DFT results

a (100)-oriented Mg2Te3O8 surface (C2/c, monoclinic) (terminated by a half-occupied layer of O over a half-occupied layer of Te, a half-occupied layer of O and O) was studied in DFT-r2SCAN, where its offset of the empty surface band minimum below the bulk CBM equals 0.56 eV and its mean tensile surface stress (τ_11 + τ_22)/2 equals 0.3 N/m.
a (010)-oriented ordered PbZr0.75Ti0.25O3 surface (Cm, monoclinic) (terminated by a half-occupied layer of Pb2Zr2O2 over O) was studied in DFT-r2SCAN, where its offset of the empty surface band minimum below the bulk CBM equals 0.16 eV and its mean tensile surface stress (τ_11 + τ_22)/2 equals 1.1 N/m.
a (10-1)-oriented Sr3Cu3P4O16 surface (C2/c, monoclinic) (terminated by SrO over O, P, O, O, Cu, O, PO, O, O, SrCu, O, O, PO, O, Cu, O, O, P, O, SrO, SrO, O, P, O, O, Cu, O and O) was studied in DFT-r2SCAN, where its offset of the empty surface band minimum below the bulk CBM equals 0.30 eV and its mean tensile surface stress (τ_11 + τ_22)/2 equals 1.3 N/m.
A (100) slab of bismuth copper platinum sulfide (BiCuPtS3) (P212121, orthorhombic) (terminated by Bi over Cu, 3 S, Bi, 2 Pt, Cu and 3 S) was studied in DFT-r2SCAN, where its offset of the empty surface band minimum below the bulk CBM equals 0.20 eV and its mean tensile surface stress (τ_11 + τ_22)/2 equals 0.2 N/m.